Pd4CaSr2Sb3 (P-4m2, no. 115) by r2SCAN => density of states N(E) averaged over approximately EF ± 0.4 eV 0.422 states/eV per atom